## CsIn2WF8 [P-1]
r2SCAN+U results
E$_{f}$: -2.51 eV atom⁻¹